{"compound": "Fe3Co2NiGe3", "space_group": "Amm2", "method": "HSE06 hybrid DFT", "remark": "another spin order may be lower", "total spin moment [μB/formula unit]": 10.89}
{"compound": "BaMn2F6", "space_group": "P-31m", "method": "mBJ", "total spin moment [μB/formula unit]": 10.00}
{"compound": "Pt2ZrIn", "space_group": "Fm-3m", "method": "r2SCAN meta-GGA", "total spin moment [μB/formula unit]": 0.00}
{"compound": "hafnium vanadate", "space_group": "Pmmn", "method": "r2SCAN+U", "total spin moment [μB/formula unit]": 0.00}
{"compound": "Hf11Nb5N16", "space_group": "P-6m2", "method": "r2SCAN meta-GGA", "total spin moment [μB/formula unit]": 0.00}
{"compound": "NbWMoCr", "space_group": "F-43m", "method": "r2SCAN meta-GGA", "total spin moment [μB/formula unit]": 0.07}
{"compound": "Rb2PtTe2", "space_group": "Immm", "method": "r2SCAN+rVV10", "total spin moment [μB/formula unit]": 0.00}
{"compound": "LiZrCoSi", "space_group": "F-43m", "method": "r2SCAN meta-GGA", "total spin moment [μB/formula unit]": 0.00}